DFT results

We ran GGA-PBEsol on defect chalcopyrite magnesium gallium selenide and found that its atomic volume is 24.9 Å³/atom.

We ran r2SCAN+rVV10 on Li3Y3ZrTe8 [R-3m] and found that its ΔE_hull is 18 meV/atom, its cohesive energy (E_coh) is 4.35 eV atom⁻¹, its mass density is 5.24 g/cc and its formation energy with SOC is -1.411 eV atom⁻¹.

We ran r²SCAN on Li2GeO3 [Cmc21] and found that its shear modulus is 45 GPa and its tensile modulus is 112 GPa.

When B18H16S2 [P21/c] is calculated with r2SCAN+rVV10 shifted to the HSE06 gap, the principal refractive index at 589 nm (5° from a) is 1.86, the n (E ∥ b, λ = 589 nm) is 1.90 and the refractive index at 589 nm for light polarized nearly perpendicular to the ab plane is 2.05.

When BrCl5RuTl2 [Fmm2, orthorhombic] is calculated with r2SCAN+rVV10, the effective hole mass for density of states calculations is 6.1 m_e, the effective valence band density of states (300 K) is 3.8e+20 cm⁻³ and the energy offset ΔE to the next same-spin valence band is 0.48 eV.

When AlAsGaP [R3m, rhombohedral] (-1% uniaxial strain along [0001]) is calculated with r²SCAN, the lowest optical phonon frequency at Γ (imaginary shown as negative) is 77.69 cm-1.

We ran r2SCAN with HSE06 band edges on a Mg-on-Dy substitution in dysprosium iodate [P21/c, monoclinic] (in equilibrium with the phases into which the crystal would decompose) (remark: further charges may be stable) and found that its defect formation energy at mid-gap is 1.05 eV.

When NiRhSn4 [I4/mcm, tetragonal] is calculated with r²SCAN, the shortest Rh–Sn bond length is 2.77 Å and the shortest Ni–Sn bond length is 2.82 Å.

We ran rVV10 on ScTe3Tl [Cmc21, orthorhombic] and found that its ΔHf is -0.57 eV atom⁻¹.

When Ba2Mn2Sb2O [P63/mmc] is calculated with r2SCAN+rVV10, the Vzz(Mn) is -4.01 ×10²¹ V/m², the EFG asymmetry parameter η at the Mn site is 0.02, the magnitude of the Mn quadrupole coupling constant is 32.0 MHz, the highest Mn NQR frequency is 9.60 MHz, the Vzz(Sb) is -8.72 ×10²¹ V/m² and the EFG asymmetry parameter η at the Sb site is 0.01.

When BaK2Mo2O8 [R-3m, rhombohedral] is calculated with r2SCAN shifted to the HSE06 gap, the index of refraction at 589 nm for light polarized perpendicular to the c-axis is 1.88 and the refractive index n in the crystallographic c direction at λ = 589 nm is 1.87.

We ran PET-OMAD-S (machine-learned potential) on CdSb2 [Pna21] and found that its lowest optical phonon frequency at Γ (imaginary shown as negative) is 12.11 cm-1.

We ran r2SCAN with HSE06 band edges on Se vacancy in YCuOSe [P4/nmm] and found that its 300 K emission peak width (FWHM) for capture of a VBM hole by the -1 charge state is 0.38 eV.

We ran HSE06 on K2Ca(SeO3)2 [R-3m] and found that its calculated direct band gap is 5.86 eV and its calculated Eg (with SOC) is 5.80 eV.

We ran r²SCAN on BiSc5Zn2 [I4/mcm, tetragonal] and found that its stiffness coefficient c11 is 134 GPa, its stiffness coefficient c12 is 32.4 GPa, its stiffness coefficient c13 is 55.7 GPa, its stiffness coefficient c33 is 99.0 GPa, its stiffness coefficient c44 is 58.4 GPa and its stiffness coefficient c66 is 37.7 GPa.

When the (010) EuHfSc22Se24Te12 surface [Pmm2, orthorhombic] is calculated with r2SCAN+rVV10, the surface energy γ is 0.50 J m⁻².

When electrons in CdS [P63mc] is calculated with HSE06+SOC, the maximum power factor per unit relaxation time (PF/τ) at 300 K is 1.7 ×10¹⁰ W/(m K² s), the maximum power factor per unit relaxation time (PF/τ) at 600 K is 4.6 ×10¹⁰ W/(m K² s) and the maximum power factor per unit relaxation time (PF/τ) at 900 K is 8.4 ×10¹⁰ W/(m K² s).

We ran HSE06+SOC on AuLa2OP2 [C2/m, monoclinic] and found that its Seebeck coefficient along the most conductive principal axis at 300 K without doping is -295 uV/K, its Seebeck coefficient along the most conductive principal axis at 600 K without doping is -181 uV/K, its Seebeck coefficient along the most conductive principal axis at 900 K without doping is 123 uV/K, its intrinsic Seebeck coefficient along the second most conductive axis at 300 K is 235 uV/K, its intrinsic Seebeck coefficient along the second most conductive axis at 600 K is 149 uV/K and its intrinsic Seebeck coefficient along the second most conductive axis at 900 K is -135 uV/K.

When AlBa2Si [Amm2, orthorhombic] is calculated with r²SCAN, the Drude plasma energy ħΩ_p is 1.66 eV, the root-mean-square Fermi velocity is 3.31 ×10⁵ m/s, the ρλ is 64.2 ×10⁻¹⁶ Ω m², the lowest Drude plasma frequency is 0.70 eV, the ħω_p (max) is 2.15 eV and the resistivity × MFP along the best axis is 43.0 ×10⁻¹⁶ Ω m².

We ran HSE06 on Al5CaRh [P4/mmm, tetragonal] and found that its stiffness matrix element C33 is 158.6 GPa, its stiffness matrix element C44 is 77.59 GPa, its isotropic Poisson ratio (VRH) is 0.193, its polycrystalline P-wave velocity is 6.933 km s⁻¹, its polycrystalline shear wave velocity is 4.276 km s⁻¹ and its Debye temperature (elastic) is 534.8 K.

We ran LDA+U on Cl2O2Pb2Zn [C2/m, monoclinic] and found that its hole effective mass (harmonic mean over directions) is 1.143 m_e.

When HfRu4Ga3 [Pmmm] is calculated with r²SCAN, the Drude plasma energy ħΩ_p is 4.80 eV, the root-mean-square Fermi velocity is 4.15 ×10⁵ m/s, the ρλ is 10.6 ×10⁻¹⁶ Ω m², the lowest Drude plasma frequency is 3.67 eV, the ħω_p (max) is 6.03 eV and the resistivity × MFP along the best axis is 6.89 ×10⁻¹⁶ Ω m².

We ran r²SCAN on O3SbSc [C2/c, monoclinic] and found that its conduction-band effective mass is 0.74 m_e.

We ran r²SCAN on AlHf4Rh [I422, tetragonal] and found that its shear modulus is 40.8 GPa, its tensile modulus is 111 GPa, its Poisson's ratio is 0.36, its mass density is 12 g/cc, its bulk modulus B is 134 GPa and its elastic anisotropy (universal index) is 0.23.